Calculated properties

compound & symmetry & system & theory & remark & result \\
\hline
Mn2FeI6 & C2/m & - & r2SCAN+U+rVV10 & - & electron effective mass along an axis tilted 17 degrees from [10−1] 5.6 m0; electron effective mass along b 8.2 m0; electron effective mass along an axis tilted 14 degrees from [101] 38 m0 \\
CoPt2Ni5 & I4/mmm & +0.75% uniaxial strain along [001] & r2SCAN & - & magnetization M 0.77 μ_B/atom \\
half-Heusler MgPtSb & F-43m & - & PBEsol+SOC & - & plasma frequency ωp 5.7 eV; Fermi-surface rms of the electron group velocity 0.80 ×10⁶ m/s; density of states at the Fermi level for both spins 0.40 per eV per atom; electron–phonon coupling constant λ 0.36; transport e-ph coupling strength (λtr) 0.36; phonon energy at which the cumulative transport electron-phonon coupling reaches half its total 12 meV \\
ordered Mg0.6Hg0.4Se & I-4m2 & - & r2SCAN and r2SCAN+rVV10 & - & no 2.568; index of refraction for c-polarized light 2.396 \\
TlPO2F2 & Cmcm & - & r2SCAN+rVV10 & - & effective mass of electrons along the crystallographic c axis 0.44 m0; electron effective mass along a 0.72 m0; electron effective mass along b 1.0 m0 \\
CaCrF5 & C2/c & - & r2SCAN+U shifted to the HSE06 gap & - & refractive index n in the crystallographic c direction at λ = 589 nm 1.46; real part of the refractive index for E ∥ b at 589 nm 1.48; refractive index n at 589 nm for polarisation normal to (100) 1.50 \\
LiMg2Al2PTe4 & P21/c & - & r2SCAN & - & calculated direct gap Eg^dir 2.65 eV \\
amorphous Te58Si33As9 & - & - & r2SCAN+rVV10 & a learned potential made the glass & harmonic specific heat at 100 K 0.178 J g⁻¹ K⁻¹; harmonic specific heat at 150 K 0.213 J g⁻¹ K⁻¹; harmonic specific heat at 200 K 0.234 J g⁻¹ K⁻¹; harmonic specific heat at 250 K 0.247 J g⁻¹ K⁻¹; harmonic specific heat at room temperature 0.255 J g⁻¹ K⁻¹; harmonic specific heat at 400 K 0.264 J g⁻¹ K⁻¹ \\
CoRuIr2 & I4/mmm & - & r2SCAN & - & (ρλ)_max (worst transport axis) 6.46 ×10⁻¹⁶ Ω m²; spin polarisation of the current -12 % \\
TiSiGe & Fdd2 & (010) facet, thickness t = 6.5 Å & WC & - & density of states within about 0.2 eV of the Fermi energy 1.023 states/eV per atom \\
Mg3GaN & Pm-3m & - & r2SCAN & - & unscreened free-electron (Drude) plasma energy 5.00 eV; position of the lowest plasmon resonance 12.17 eV; plasmonic quality factor −ε1/ε2 at 633 nm 2.0; solar absorptance at zero transmittance 36 %; VLT (10 nm film) 57 %; mean interband ε″ (800–2500 nm) 31 \\
Sr2P & Fd-3m & - & MS-B86bl & - & density of states within about 0.4 eV of the Fermi energy 0.410 states/eV per atom \\
WMo2Te2Se4 & P3m1 & - & r2SCAN+rVV10 and r2SCAN & - & mean optical dielectric constant 13.12 \\
LiMo2SbO8 & C2/c & (10-1) surface, ending in 2 O over O & r2SCAN & - & surface energy 0.41 J/m² \\
takedaite (Ca3(BO3)2) & - & - & r2SCAN & - & average self-force constant of Ca 140 N/m; average self-force constant of B 615 N/m; average self-force constant of O 300 N/m \\
Cd5HgS3Se3 & Cm & - & B3LYP & doubtful: it includes the strain energy of another functional's geometry & excess enthalpy over a mechanical mixture of R3m Hg2SSe and R3m Cd2SSe 3.952 meV atom⁻¹ \\